[r2SCAN+rVV10] Zr3O7 (P2_1/c): volumetric mass density = 5.71 g/cm^3, E_hull (compound itself excluded from the hull) = 115 meV/atom, atomization energy per atom = 7.10 eV atom⁻¹
[r2SCAN meta-GGA] ThCr2Si2-type LaCo2Si2 (I4/mmm): volumetric mass density = 6.40 g/cm^3, E_hull (compound itself excluded from the hull) = -67 meV/atom, atomization energy per atom = 5.20 eV atom⁻¹, electronic density of states at the Fermi level N(E_F) = 0.58 per eV per atom